{"compound": "manganese indium tin oxide MnIn2SnO6", "space_group": "R3", "method": "r²SCAN", "cell volume V (hexagonal axes) [Å³]": 372.5, "number of atoms in the cell": 30}
{"compound": "silver magnesium fluoride AgMg2F5", "space_group": "Cmcm", "method": "r²SCAN", "unit cell volume [Å³]": 395.5, "number of formula units Z": 4}
{"compound": "La2C2As4ClF", "space_group": "Pm", "method": "rMS-RPBEl", "unit cell volume (10 atoms) [Å³]": 269.8}
{"compound": "Bi2Sb2Se3Te3", "space_group": "R3m", "method": "PBE+D3(BJ)", "cell volume V (hexagonal axes) [Å³]": 893.0, "number of formula units Z": 3}
{"compound": "Mn-Fe-Al compound MnFe4Al8", "space_group": "I-42m", "method": "r²SCAN", "unit cell volume (52 atoms) [Å³]": 693.7}
{"compound": "BeO3Si", "space_group": "Cc", "method": "r²SCAN", "unit cell volume (20 atoms) [Å³]": 210.6, "volume per atom [Å³]": 10.53}
{"compound": "rubidium barium bismuth fluoride RbBaBiF6", "space_group": "P-6", "method": "r²SCAN", "volume of the conventional unit cell [Å³]": 147.5, "number of formula units Z": 1, "volume per atom [Å³]": 16.39}
{"compound": "Zn3As2", "space_group": "P42/nmc", "method": "GGA-PBE", "unit cell volume (40 atoms) [Å³]": 846.0}
{"compound": "Cs2CuAuI6", "space_group": "I4/mmm", "method": "PET-OMat-S+D3(BJ) (machine-learned potential)", "unit cell volume [Å³]": 784.2, "number of atoms in the cell": 20, "volume per atom [Å³]": 39.21}
{"compound": "Li3Tc3Ir4Ag2", "space_group": "P-6m2", "method": "r²SCAN", "volume of the conventional unit cell (Z = 1) [Å³]": 173.9}
{"compound": "W3MoS6Se2", "space_group": "Imm2", "method": "GFN1-xTB (tight binding)", "cell volume [Å³]": 421.7, "number of atoms in the cell": 24}
{"compound": "As2K3Na6P", "space_group": "Immm", "method": "HSE06", "unit cell volume (24 atoms) [Å³]": 586.0}